First-principles data

| Crystal | Symmetry | Case | Functional | Remark | Result |
|---|---|---|---|---|---|
| ordered In0.6Ga0.4N | #119 | - | r2SCAN | - | average volume per atom 14 A^3/atom |
| NaNbO3 | Pna21 | at 300 K | r2SCAN | - | lattice thermal conductivity along the a axis within a single 100 nm grain 2.9 W/mK; phonon thermal conductivity in the b direction inside one 100 nm grain 2.9 W/mK; grain-interior phonon thermal conductivity parallel to c at 100 nm grain size 1.8 W/mK |
| alpha-BaZr(PO4)2 | #12 | - | r2SCAN | - | convex hull distance ΔE_hull 0.0 meV atom⁻¹; energy of cohesion 6.18 eV per atom; theoretical density 3.85 g/cm^3 |
| ordered Zr0.5Ti0.5S2 | #164 | - | r2SCAN+rVV10 | - | me* 1.00 m_e |
| ZnFe2(PO4)2 | C2/c | - | HSE06 | - | maximum absolute local magnetic moment on Fe (atomic-sphere integration) 3.44 Bohr magnetons |
| YAl3O6 | C2/c | - | r2SCAN | - | EFG Vzz (Y) 8.28 ×10²¹ V/m²; electric field gradient asymmetry η at the yttrium nucleus 0.47 |
| Sc2PtCu2 | #71 | - | r2SCAN | - | EFG Vzz (Sc) 1.83 ×10²¹ V/m²; electric field gradient asymmetry η at the scandium nucleus 0.03; magnitude of CQ(Sc) 9.72 MHz; frequency of the uppermost Sc NQR line 2.08 MHz; EFG Vzz (Cu) 9.03 ×10²¹ V/m²; electric field gradient asymmetry η at the copper nucleus 0.32 |
| TaNb5V4 | Amm2 | - | PET-MAD-S 1.6 (machine-learned potential) | - | formation energy from the elements 0.0 eV per atom |
| Ca4ZnO5 | #79 | +5.4% [001]/[110] shear strain | r2SCAN | - | computed Eg 3.8 eV |
| Hg2Mn2SF6 | #227 | - | r2SCAN+U | - | me* 0.44 m_e |
| Sc3Mg5 | Im-3m | - | r2SCAN | - | R at λ = 450 nm 51 %; R at λ = 550 nm 53 %; R at λ = 633 nm 62 %; R at λ = 650 nm 62 % |
| Ni2Co3Te8 | P-3m1 | - | r2SCAN | - | theoretical density 7.90 g/cm^3; ΔE vs. competing phases 28 meV atom⁻¹; energy of cohesion 3.37 eV per atom; electronic density of states at the Fermi level N(EF) 0.40 per eV per atom |
| Zr3PS4(0001) surface | #166 | - | r2SCAN | - | surface energy per unit area 0.0 J/m2 |
| La2PdSi | #11 | - | r2SCAN | - | computed Eg 0.0 eV |
| MgGeF6 | R-3 | at 300 K | r2SCAN | - | a-axis phonon thermal conductivity κph 7.1 W/mK; κ_lat (b axis) 7.1 W/mK; lattice thermal conductivity along [001] 9.6 W/mK |
| CuSeO4·H2O | P-1 | at 300 K | r2SCAN | - | lattice thermal conductivity along the a axis within a single 100 nm grain 2.8 W/mK; phonon thermal conductivity in the b direction inside one 100 nm grain 2.5 W/mK; grain-interior phonon thermal conductivity parallel to c at 100 nm grain size 2.6 W/mK |
| Cu2MgSiS4(103) surface | #121 | S termination above Si, from the bulk band edges | HSE06 | - | surface ionization potential 6.1 eV |
| YFe6In6 | #71 | - | r2SCAN | - | shortest Fe–Fe distance 2.66 angstrom; minimum iron–indium bond distance d_min 2.75 angstrom; minimum yttrium–indium bond distance d_min 3.07 angstrom |
| BaInNpBr6 | #163 | - | r2SCAN+U | - | μ_Np 3.77 Bohr magnetons |
| C40 TaGe2 | - | - | r2SCAN | - | lightness in the CIE L*a*b* color space 80; a* (CIELAB colour) -2; CIELAB b* 1; colour coordinate C* (CIELAB) 2 |
| ordered K0.5Li0.5ZnBr3 | #15 | - | HSE06 | - | computed Eg 4.7 eV |
| HgBeTe2 | Pna21 | (320) surface | r2SCAN+rVV10 | - | surface energy per unit area 0.3 J/m2 |
| LaYAs2 | #123 | - | r2SCAN+rVV10 | - | solar energy absorption of an opaque layer 64 %; T_lum (film thickness 10 nm) 44 %; width of the photon-energy range with hyperbolic dispersion 0.00 eV; ⟨ε2^inter⟩ (800–2500 nm) 8.7 |
| Sc6ZrSn | #123 | - | r2SCAN | - | real part of the dielectric constant at a wavelength of 633 nm -3.8; imaginary relative permittivity (2nk) at 633 nm 18 |
| Mg5YAg6 | #10 | - | optB88-vdW | - | density of states within about 0.4 eV of the Fermi energy 0.333 states/eV per atom |
| ZnIn2Se4 | #111 | - | r2SCAN | - | lowest optical phonon frequency at Γ (imaginary shown as negative) 55.67 cm⁻¹; κl,avg (300 K) 6.359 W/mK; phonon thermal conductivity perpendicular to the c-axis at 300 K 6.465 W/mK; lattice thermal conductivity parallel to c (300 K) 6.147 W/mK; Tr(κL)/3 at 300 K with zero isotopic mass variance 6.506 W/mK |
| Ca3AlP3 | #62 | aluminum self-interstitial | HSE06 | further charges may be stable | (+3/+2) level relative to the valence band maximum 1.13 eV; (+3/+2) level's depth below the conduction band minimum 0.43 eV; (+2/+1) level relative to the valence band maximum 1.30 eV; (+2/+1) level's depth below the conduction band minimum 0.26 eV; (+1/0) level relative to the valence band maximum 1.54 eV; (+1/0) level's depth below the conduction band minimum 0.02 eV |
| AgIn3Sb2Te2(101) surface | #115 | Ag termination above Te | r2SCAN+rVV10 | - | E_vac − EF 4.8 eV |
| Hf2CN4 | #164 | - | SCAN+rVV10 | - | computed direct gap Eg,dir 3.041 eV |
| TlGeTe2 | #14 | temperature: 300 | r2SCAN+rVV10 | - | lattice thermal conductivity along the most conductive direction at 300 K (BTE, r2SCAN) 0.52 W/mK; directionally averaged lattice thermal conductivity κl at 300 K for a monoisotopic composition (Peierls–Boltzmann equation, r2SCAN) 0.40 W/mK; relative weight of four-phonon processes in the scattering of heat-conducting phonons at 300 K (r2SCAN Boltzmann transport) 12.9 %; cutoff MFP giving half of the total lattice thermal conductivity at 300 K by the BTE with the r2SCAN meta-GGA 11.0 nm; κph,a (300 K, r2SCAN BTE) 0.52 W/mK; BTE-calculated b-direction phonon thermal conductivity κph at 300 K in r2SCAN 0.33 W/mK |
| Ag2TcI6 | #148 | bismuth replacing technetium, 1 in every 4 substituted | r2SCAN | - | density of states within about 0.4 eV of the Fermi energy 0.791 states/eV per atom |
| CsPSeS2 | #71 | - | HSE06 | - | computed Eg (direct) 2.51 eV; computed band gap with SOC 2.48 eV |